DFT-r2SCAN run on Y6Pt5Ag (space group Immm) finished: resistivity–mean free path product along the worst axis = 13.9 ×10⁻¹⁶ Ω m²
DFT-r2SCAN run on aluminum (space group P-62m) finished: unscreened Drude plasma energy = 10.07 eV, lowest principal unscreened plasma frequency = 9.66 eV, lowest-energy plasmon = 15.90 eV, −ε′/ε″ (633 nm) = 3.5, fraction of incident sunlight absorbed by an opaque specimen = 6 %, luminous transmittance of a 10 nm thick film = 8 % [expt.: Al (Fm-3m): plasma energy = 14.8 eV]